DFT results

According to DFT (r2SCAN), Mn3Al2Si3O12 (Ia-3d) has a rigidity modulus μ of the isotropic aggregate of 94.4 GPa, a polycrystalline elastic modulus E of 241 GPa, a ν_iso of 0.276, a C11 of 309 GPa, a C33 of 309 GPa and a C44 of 92.5 GPa. As measured, it has a shear modulus of 93.35 GPa (garnet, single crystal, 298 K, Hill average of single-crystal constants, resonance), a Poisson's ratio of 0.274 (garnet, single crystal, 298 K, Hill average of single-crystal constants, resonance), a C11 of 309.5 GPa (spessartite, garnet, single crystal, 298 K, 95 mol% spessartite) and a C44 of 95.2 GPa (spessartite, garnet, single crystal, 298 K, 95 mol% spessartite). According to r²SCAN+rVV10, RbSbSe2 (P-1) has a cell volume per atom of 32 Å³ per atom.